Computed values

According to DFT-r2SCAN, BaCrTeO6 in C2, No. 5 has a site magnetic moment (max.) of 1.64 Bohr magnetons, a saturation magnetization of 0.00 T and a FM stabilisation energy against the most favourable competing order of -4 meV per magnetic atom.
At the DFT-HSE06 level, B1 MnO shows a site magnetic moment (max.) of 4.25 Bohr magnetons, a saturation magnetization of 0.00 T and a FM stabilisation energy against the most favourable competing order of -89 meV per magnetic atom. Experiment gives it an ordered moment of 4.58 μB (for Mn).
At the r2SCAN+U level, Cu2O3 in R-3c, No. 167 shows a site magnetic moment (max.) of 0.88 Bohr magnetons, a saturation magnetization of 0.00 T and a FM stabilisation energy against the most favourable competing order of -99 meV per magnetic atom.
At the DFT-r2SCAN level, ScCo2In in Fm-3m, No. 225 shows a site magnetic moment (max.) of 1.44 Bohr magnetons, a saturation magnetization of 0.00 T, an absolute value of the spin polarization at E_F of 0.00 % and a FM stabilisation energy against the most favourable competing order of -138 meV per magnetic atom.
According to r2SCAN+rVV10, NbV2Se3 in Cmcm, No. 63 has a site magnetic moment (max.) of 2.34 Bohr magnetons, a saturation magnetization of 0.00 T and a FM stabilisation energy against the most favourable competing order of -177.6 meV per magnetic atom.
According to r2SCAN+rVV10, CuPd2O3 in Cccm, No. 66 has a site magnetic moment (max.) of 0.57 Bohr magnetons, a saturation magnetization of 0.00 T and a FM stabilisation energy against the most favourable competing order of -53 meV per magnetic atom.
According to DFT-r2SCAN, Sc3AlCrN5 in P2/c has a site magnetic moment (max.) of 2.33 Bohr magnetons, a saturation magnetization of 0.00 T and a FM stabilisation energy against the most favourable competing order of -94 meV per magnetic atom.
At the DFT-r2SCAN level, V3W5Cu2 in P4mm shows a site magnetic moment (max.) of 0.97 Bohr magnetons, a saturation magnetization of 0.00 T and an absolute value of the spin polarization at E_F of 5 %.